Dy4CrGa12 intermetallic (space group Im-3m, No. 229)
functional: DFT-r2SCAN
total magnetization excluding 4f moments: 3.13 μB per formula unit
magnetization excluding 4f moments: 0.12 T
Fermi-level spin polarization in percent (4f moments excluded): -11

lanthanum terbium chromium oxide LaTb3Cr4O12 (space group Pm, No. 6)
functional: r²SCAN+U
total magnetization excluding 4f moments: 0.00 μB per formula unit